{"formula": "Ti3SnO7", "sg": "P21/m", "case": "O vacancy, site 2e at 0.34 0.25 0.45", "xc": "r2SCAN with HSE06 band edges", "remark": "further charges may be stable; By its imaginary polar vibration the perfect crystal would distort at 0 K, and these numbers are for the undistorted form", "(0/2+) charge transition level above the VBM [eV]": 1.97, "(0/2+) charge transition level below the CBM [eV]": 0.56}
{"formula": "Li2Ta2Se3S", "sg": "P3m1, #156", "xc": "PET-OMat-S (machine-learned potential)", "formation energy from the elements [eV/atom]": -1.07}
{"formula": "Cs2ZnBr4", "sg": "Pnma, #62", "xc": "r2SCAN+rVV10", "gravimetric heat capacity at constant volume (298 K) [J/g·K]": 0.262}
{"formula": "V2WMo2", "sg": "C2/m, #12", "xc": "r²SCAN", "plasma energy ħω_p [eV]": 5.64, "Fermi velocity v_F (rms) [×10⁵ m/s]": 5.76, "resistivity–mean free path product (ρλ) [×10⁻¹⁶ Ω m²]": 9.70, "min. plasma freq. [eV]": 5.25, "plasma frequency along the direction where it is highest [eV]": 5.97, "product of resistivity and electron mean free path along the most favourable axis [×10⁻¹⁶ Ω m²]": 8.94}
{"formula": "Cu2Al2Se3S", "sg": "Pm, #6", "xc": "PBEsol", "volume per atom [A^3/atom]": 24.1}
{"formula": "Nb3O", "sg": "R-3c, #167", "xc": "r²SCAN", "crystallographic density D_x [g/cm3]": 8.22}
{"formula": "Zr4Pd2N", "sg": "Fd-3m, #227", "case": "(210) slab", "xc": "r²SCAN", "surface energy γ [J/m²]": 2.08}
{"formula": "V2Mn", "sg": "Cmcm, #63", "xc": "r²SCAN", "V 3d PDOS at E_F (states/eV/V atom)": 0.47, "Mn 3d PDOS at E_F (states/eV/Mn atom)": 0.29}
{"formula": "GaAl3Sb4", "sg": "P-43m", "case": "electrons", "xc": "HSE06 with spin–orbit coupling", "maximum PF/τ at room temperature with a Seebeck coefficient of at least 100 μV/K in magnitude [×10¹⁰ W/(m K² s)]": 1.4, "maximum PF/τ at 600 K with a Seebeck coefficient of at least 100 μV/K in magnitude [×10¹⁰ W/(m K² s)]": 6.1}
{"formula": "Mg3V2Si4O14", "sg": "C2/c, #15", "xc": "r2SCAN+U", "Si–O nearest-neighbor distance [angstrom]": 1.60, "V–O nearest-neighbor distance [angstrom]": 1.88, "Mg–O nearest-neighbor distance [angstrom]": 1.97}
{"formula": "La2Si2O7", "sg": "P1, #1", "case": "point defect C_O, position 1a, x/a = 0.56, y/b = 0.63, z/c = 0.11", "xc": "r2SCAN with HSE06 band edges", "(2+/4+) charge transition level above the VBM [eV]": 1.24, "(2+/4+) charge transition level below the CBM [eV]": 4.92, "(1+/2+) charge transition level above the VBM [eV]": 2.65, "(1+/2+) charge transition level below the CBM [eV]": 3.51, "(2−/1−) charge transition level above the VBM [eV]": 3.85, "(2−/1−) charge transition level below the CBM [eV]": 2.31}
{"formula": "Mg3Sn", "sg": "P63/mmc", "xc": "r²SCAN", "root-mean-square displacement of Mg along one axis at 0 K [angstrom]": 0.066, "root-mean-square displacement of Sn along one axis at 0 K [angstrom]": 0.044}
{"formula": "monoclinic V2O5(001)/rhombohedral MgPSe3(0001) stack", "xc": "r2SCAN+rVV10", "ideal work of separation [J/m²]": 0.20, "shortest interatomic distance across the interface [angstrom]": 3.10, "interfacial dipole shift [eV]": 0.96}
{"formula": "Hf2CN4", "sg": "P-3m1, #164", "xc": "LDA", "lowest zone-center optical phonon frequency (negative if imaginary) [1/cm]": 115.6}
{"formula": "Cd2Ge2AsP3", "sg": "C2, #5", "case": "uniaxially strained by +2% along [100], zero transverse strain", "xc": "PBEsol", "lowest zone-center optical phonon frequency (negative if imaginary) [1/cm]": 56.45}
{"formula": "Rb2CeTbSe4", "sg": "P2/m, #10", "xc": "r2SCAN+rVV10", "formation energy from the elements [eV/atom]": -2.02}
{"formula": "ZrSnSe4", "sg": "Pmn21, #31", "xc": "r2SCAN+rVV10", "DOS(E_F) (with SOC) [per eV per atom]": 0.18}
{"formula": "Cu5Al", "sg": "C2/m, #12", "xc": "r²SCAN", "unscreened free-electron (Drude) plasma energy [eV]": 8.64, "lowest bare plasma energy over all polarisations [eV]": 8.37, "lowest volume plasmon energy E_p [eV]": 11.98, "Q_LSP (−ε′/ε″) at 633 nm": 4.1, "percentage of solar radiation absorbed by an opaque slab [%]": 19, "visible light transmittance of a 10 nm film [%]": 52}
{"formula": "Ca2YZn4Si4", "sg": "Immm, #71", "xc": "r²SCAN", "real dielectric function ε_1(633 nm)": 8.9, "imaginary part of the dielectric function at 633 nm": 15}
{"formula": "Ta2Nb5Ga", "sg": "I4/mmm, #139", "xc": "r²SCAN", "width of the hyperbolic region [eV]": 0.00, "interband ε_2 averaged over 800–2500 nm": 59}
{"formula": "PuGeF7", "sg": "P21, #4", "xc": "r2SCAN shifted to the HSE06 gap", "589 nm refractive index along an indicatrix axis inclined at 28° to a": 1.49, "real part of the refractive index for E ∥ b at 589 nm": 1.49, "n at 589 nm along the indicatrix axis 39° from the crystallographic c axis": 1.51}
{"formula": "TaWS4", "sg": "P1, #1", "xc": "HSE06+D3(BJ)", "density of electronic states g(E) within roughly 0.4 eV on either side of the Fermi level [states/eV per atom]": 0.298}
{"formula": "RhIrSi", "sg": "F-43m, #216", "xc": "r²SCAN", "real dielectric function ε_1(633 nm)": -10, "imaginary part of the dielectric function at 633 nm": 11}
{"formula": "glassy Si–Y–Al–O–N (16 at.% Si, 11.4 at.% Y, 10.7 at.% Al, 55 at.% O and 6.8 at.% N)", "xc": "r²SCAN", "remark": "a learned potential made the glass", "E_form [eV/atom]": -3.023}